{"formula": "hexagonal CeNiBiH2", "sg": "P6_3/mmc", "xc": "r2SCAN", "total magnetic moment per atom [μB per atom]": 0.00}
{"formula": "TiNbFe4", "sg": "P-3m1", "case": "(10-10) surface, 8.1 Å film", "xc": "PBEsol", "total magnetic moment per atom [μB per atom]": 0.72}
{"formula": "CaIrO3-type NaCoF3", "xc": "PBEsol", "total magnetic moment per atom [μB per atom]": 0.60}
{"formula": "monoclinic Mn3IrRhSe8", "sg": "Cm", "case": "at 2 GPa", "xc": "HSE06", "remark": "not the ground state", "total magnetic moment per atom [μB per atom]": 0.85}